Crystal	Symmetry	Case	Theory	Remark	Result	measured
1T-titanium diselenide	P3̄m1	sheet, 3 layers	PBE+D3(BJ)	-	cleavage energy 0.61 J m-2	-
Fe1 K3 O3 Sr1	Cmcm	-	r²SCAN	-	magnetic moment per atom 0.00 μB/atom	-
SrMn2P2F	I4/mmm	-	r²SCAN	-	crystal density 4.13 g/cc; energy relative to the most stable decomposition products 38 meV/atom; cohesive energy (E_coh) 4.31 eV/atom; Fermi-level density of states 0.06 per eV per atom	-
wurtzite-kesterite copper zinc germanium selenide	-	-	r²SCAN	-	crystal density 5.54 g/cc; cohesive energy (E_coh) 3.34 eV/atom	Cu2ZnGeSe4 (tetragonal): density 5.54 g/cm³ (calculated from lattice parameters)
BaMgBi2	I4/mmm	-	r²SCAN	-	ΔEf -0.81 eV/atom	-
K2 Pt1	Fm3̄m	-	PBEsol	-	VRH Poisson's ratio 0.298; isotropic aggregate VP 2.513 km/s; speed of sound (shear waves, polycrystal) 1.347 km/s; Debye temperature (elastic) 137.0 K	-
TlNbOBr4	P4	-	r²SCAN	-	crystal density 5.01 g/cc; energy relative to the most stable decomposition products 32 meV/atom; cohesive energy (E_coh) 3.78 eV/atom	-
Al1 Co4 Zr1	F4̄3m	-	r²SCAN	-	atomic volume 13.0 Å^3/atom	-
N3 Sn1	R3̄m	-	r²SCAN	-	stiffness matrix element C44 59.25 GPa; VRH Poisson's ratio 0.291; isotropic aggregate VP 5.528 km/s; speed of sound (shear waves, polycrystal) 3.002 km/s; Debye temperature (elastic) 449.7 K	-
Co1 Te3 Th1	Cmcm	-	r²SCAN	-	largest local moment 1.33 μB; saturation magnetization 0.09 T; magnitude of the spin polarisation of the Fermi-level density of states 94 %; min(E_non-FM) − EFM 21 meV per magnetic atom	-
C1 Ti1 Zr1	R3m	-	MACE-MPA-0 (machine-learned potential)	-	atomic volume 15.1 Å^3/atom	-
Bi2 Cs1 Pd3(0001) slab	P3̄m1	-	r2SCAN+rVV10	-	work function φ 1.74 eV	-
Hf2 S1 Se2 Te1	P3m1	-	vdW-DF2	doubtful	density of states N(E) averaged over approximately EF ± 0.4 eV 0.143 states/eV per atom	-
Ag2InAlTe4	I-4	-	r2SCAN+rVV10	-	crystal density 5.66 g/cc; energy relative to the most stable decomposition products 0 meV/atom; cohesive energy (E_coh) 3.20 eV/atom	-
Ba1 Zn2	Imma	-	r²SCAN	-	bulk modulus K 32 GPa	-
Bi1 Sb1 Te3	R3m	sheet, 3 layers	r2SCAN+rVV10	-	calculated direct band gap 0.461 eV	-